At the DFT-r2SCAN level, orthorhombic MgB12C2 shows an energy above hull of 0.0 meV/atom, a cohesive energy of 6.28 eV/atom and a density of 2.72 g/cm³. At the r²SCAN+rVV10 level, FrBrCl3 in P1 shows an energy above hull of 28 meV/atom, a density of 3.85 g/cm³ and a formation energy with spin-orbit coupling of -1.060 eV/atom. At the r²SCAN+rVV10 level, C8H20N2O2S in C2/c shows an energy above hull of 117 meV/atom, a cohesive energy of 4.12 eV/atom and a density of 1.27 g/cm³. At the r²SCAN+U level, Co7Sb2O12 in C2 shows an energy above hull of 0.0 meV/atom, a density of 5.89 g/cm³ and a formation energy with spin-orbit coupling of -1.427 eV/atom.